Simulation summary

| compound | symmetry | method | remark | total spin moment [μB/formula unit] |
|---|---|---|---|---|
| La₂MnPt₆B | R3̄m, #166 | DFT-r2SCAN | - | 0.00 |
| KLaF₄ (potassium lanthanum fluoride) | I4₁/amd, #141 | DFT-r2SCAN | - | 0.00 |
| PbBiO₂F | Pm, #6 | DFT-r2SCAN | - | 0.00 |
| TiMnGe | Pnma, #62 | DFT-r2SCAN | - | 0.00 |
| Nb₅CrN₆ | C2/m, #12 | vdW-DF2 | not the ground state | 2.58 |
| YMn₈Al₄ | I4̄m2, #119 | DFT-r2SCAN | - | 0.00 |
| CoNiCuAl | F-43m | DFT-PBE | not the ground state | 0.93 |
| Sc₂Os₂O₇ | Fd3̄m, #227 | DFT-PBEsol | another spin order may be lower | 1.07 |
| Ti₂Mn₂Pd₃Bi | P4/nmm, #129 | DFT-r2SCAN | - | 1.95 |
| Ti4Cu5Ag | Cmmm | HISS | another spin order may be lower | 4.10 |
| BaLa₇Sb₆ | P2₁, #4 | r²SCAN+rVV10 | the magnetic order is undecided | 3.26 |
| Sr₄SnO₅ | P2₁, #4 | DFT-r2SCAN | - | 0.00 |
| Ca₁₆Al₂₄Cr₃MoO₆₄ | I4̄, #82 | DFT-r2SCAN | - | 0.00 |
| PuGe₃ | Pm3̄m, #221 | DFT (LDA) | not the ground state | 0.00 |
| YAg₈Al₇Te₁₆ | I4̄, #82 | HSEsol | - | 0.00 |
| Co₃Ga | Fm3̄m, #225 | OFR2 | - | 4.22 |
| KMnSb | P4/nmm, #129 | r²SCAN+rVV10 | - | 0.00 |
| CuMgP₂O₇ | P1̄, #2 | DFT-r2SCAN | - | 0.00 |
| Li₂Sn₅ | P4/mbm, #127 | DFT-r2SCAN | - | 0.00 |
| Ba₂LaRhO₆ | Fm3̄m, #225 | DFT-r2SCAN | - | 2.0 |
| Li2Mn3Sb2O12 | R-3 | DFT-r2SCAN | the magnetic order is undecided | 9.00 |
| Mn₅Fe₂Ni₃ | P4/mmm, #123 | OFR2 | another spin order may be lower | 19.97 |
| Fe₂Ga₃ | P3̄m1, #164 | DFT-r2SCAN | - | 0.00 |
| In₃₂P₃₁F | P4̄3m, #215 | r²SCAN+rVV10 | - | 0.00 |
| MgHg3 | Pm-3m | DFT-r2SCAN | - | 0.00 |
| Ba₃AlO | Pm3̄m, #221 | r²SCAN+rVV10 | - | 0.8 |
| MnIn₂S₂Se₂ | P1, #1 | DFT-HSE06 | another spin order may be lower | 5.00 |
| LaMn₂Ge₂ | I4/mmm, #139 | DFT-PBEsol | other calculations of this phase find no net moment | 3.72 |
| ThIrGe | P6₃/mmc, #194 | DFT-r2SCAN | - | 0.00 |
| Ti₅Ru₆Sb₃ | R3m, #160 | DFT-r2SCAN | - | 0.00 |
| SrMn₂GaGe | I4mm, #107 | DFT-r2SCAN | - | 0.00 |
| Zr₂SnO₆ | P4₂/mnm, #136 | r²SCAN+rVV10 | - | 0.00 |